Computed values

1. SnVZr (space group P4/nmm): DFT-r2SCAN states at the Fermi level per eV per atom of its element (Zr 4d) 0.61, states at the Fermi level per eV per atom of its element (V 3d) 0.72, states at the Fermi level per eV per atom of its element (Sn 5s) 0.004, states at the Fermi level per eV per atom of its element (Sn 5p) 0.11